| Crystal | Space group | Case | Functional | Result |
|---|---|---|---|---|
| wurtzite ZnO | P63mc | F on O's site next to Si on Zn's site | r²SCAN | lowest energy found relative to the nearest pair (charge +3, 3.23 Å apart) -0.61 eV; lowest energy found relative to the nearest pair (charge +3, 3.79 Å apart) -0.70 eV; lowest energy found relative to the nearest pair (charge +3, 4.57 Å apart) -0.78 eV |
| monoclinic ZrO2 | P21/c | C on O's site next to Ca on Zr's site | r²SCAN | lowest energy found relative to the nearest pair (charge -4, 3.88 Å apart) -0.79 eV; lowest energy found relative to the nearest pair (charge -4, 4.05 Å apart) -0.71 eV; lowest energy found relative to the nearest pair (charge -4, 4.27 Å apart) -0.72 eV; lowest energy found relative to the nearest pair (charge -4, 4.4 Å apart) -0.81 eV; lowest energy found relative to the nearest pair (charge -4, 4.47 Å apart) -0.72 eV; lowest energy found relative to the nearest pair (charge -4, 4.52 Å apart) -0.53 eV |
| 4H-SiC | P63mc | P on C's site next to P on Si's site | r²SCAN | lowest energy found relative to the nearest pair (charge +2, 3.61 Å apart) 0.06 eV |
| diamond cubic Si | Fd-3m | Bi on Si's site next to Sn on Si's site | r²SCAN | lowest energy found relative to the nearest pair (charge +1, 3.85 Å apart) 0.05 eV; lowest energy found relative to the nearest pair (charge +1, 4.52 Å apart) -0.01 eV; lowest energy found relative to the nearest pair (charge +1, 5.45 Å apart) 0.01 eV |